Simulation summary

Compound; Symmetry; Case; Theory; Remark; Result
Bi2O7Sr2; Imma, No. 74; electron carriers; r²SCAN + spin-orbit coupling; The undoped crystal's own electrons and holes change the coefficient by 10 μV/K or more up to 10¹⁸ per cm³ at 900 K, and the second set's often at heavier doping and lower temperature too. Those values hang on the gap, and on giving electrons and holes the same relaxation time. r2SCAN usually makes a gap too narrow. HSE06 gives these bands a gap of 1.71 eV; "Seebeck coefficient at room temperature and a carrier concentration of 1e+18 cm⁻³ -343 uV/K; Seebeck coefficient at room temperature and a carrier concentration of 1e+19 cm⁻³ -160 uV/K; Seebeck coefficient at room temperature and a carrier concentration of 1e+20 cm⁻³ -46 uV/K"
ordered Ga0.5Al0.5N; Pmc2_1, No. 26; valence-band holes; HSE06 + spin-orbit coupling; -; "Seebeck coefficient at room temperature and a carrier concentration of 1e+18 cm⁻³ 628 uV/K; Seebeck coefficient at room temperature and a carrier concentration of 1e+19 cm⁻³ 431 uV/K; Seebeck coefficient at room temperature and a carrier concentration of 1e+20 cm⁻³ 243 uV/K; Seebeck coefficient at room temperature and a carrier concentration of 1e+21 cm⁻³ 99 uV/K"
P2S7; P-1; holes; HSE06 + spin-orbit coupling; -; "Seebeck coefficient at room temperature and a carrier concentration of 1e+18 cm⁻³ 620 uV/K; Seebeck coefficient at room temperature and a carrier concentration of 1e+19 cm⁻³ 422 uV/K; Seebeck coefficient at room temperature and a carrier concentration of 1e+20 cm⁻³ 227 uV/K; Seebeck coefficient at room temperature and a carrier concentration of 1e+21 cm⁻³ 60 uV/K"
AgGa5Te8; C2, No. 5; electron carriers; r²SCAN + spin-orbit coupling; The undoped crystal's own electrons and holes change the coefficient by 10 μV/K or more up to 10¹⁹ per cm³ at 600 K and up to 10¹⁹ at 900 K, and the second set's often at heavier doping and lower temperature too. Those values hang on the gap, and on giving electrons and holes the same relaxation time. r2SCAN usually makes a gap too narrow. HSE06 gives these bands a gap of 0.56 eV; "Seebeck coefficient at room temperature and a carrier concentration of 1e+18 cm⁻³ -262 uV/K; Seebeck coefficient at room temperature and a carrier concentration of 1e+19 cm⁻³ -120 uV/K; Seebeck coefficient at room temperature and a carrier concentration of 1e+20 cm⁻³ -53 uV/K"
ordered Cd0.5Zn0.5Se; P3m1, No. 156; valence-band holes; r²SCAN + spin-orbit coupling; -; "Seebeck coefficient at room temperature and a carrier concentration of 1e+18 cm⁻³ 427 uV/K; Seebeck coefficient at room temperature and a carrier concentration of 1e+19 cm⁻³ 241 uV/K; Seebeck coefficient at room temperature and a carrier concentration of 1e+20 cm⁻³ 117 uV/K; Seebeck coefficient at room temperature and a carrier concentration of 1e+21 cm⁻³ 45 uV/K"
HfMgO6Sc2; R3, No. 146; electron carriers; r²SCAN + spin-orbit coupling; -; "Seebeck coefficient at room temperature and a carrier concentration of 1e+18 cm⁻³ -803 uV/K; Seebeck coefficient at room temperature and a carrier concentration of 1e+19 cm⁻³ -604 uV/K; Seebeck coefficient at room temperature and a carrier concentration of 1e+20 cm⁻³ -407 uV/K; Seebeck coefficient at room temperature and a carrier concentration of 1e+21 cm⁻³ -216 uV/K"
BaSrTi2O6; I4mm; electrons; r²SCAN + spin-orbit coupling; -; "Seebeck coefficient at room temperature and a carrier concentration of 1e+18 cm⁻³ -524 uV/K; Seebeck coefficient at room temperature and a carrier concentration of 1e+19 cm⁻³ -328 uV/K; Seebeck coefficient at room temperature and a carrier concentration of 1e+20 cm⁻³ -152 uV/K; Seebeck coefficient at room temperature and a carrier concentration of 1e+21 cm⁻³ -36 uV/K"
topaz-type Al2F2GeO4; -; electron carriers; HSE06 + spin-orbit coupling; -; "Seebeck coefficient at room temperature and a carrier concentration of 1e+18 cm⁻³ -388 uV/K; Seebeck coefficient at room temperature and a carrier concentration of 1e+19 cm⁻³ -199 uV/K; Seebeck coefficient at room temperature and a carrier concentration of 1e+20 cm⁻³ -62 uV/K"